Computed values

formula	space group	functional	remark	ratio of the best direction's lattice thermal conductivity to the worst's at 300 K by the Boltzmann equation in HSE06	lattice thermal conductivity in its worst direction at 300 K by the Boltzmann equation in HSE06 [W/(m K)]	mean lattice thermal conductivity in HSE06 at 300 K [W/(m K)]
NiGaO3	P-1, triclinic	Boltzmann equation in the hybrid HSE06	without scattering by spins	1.47	10.70	13.61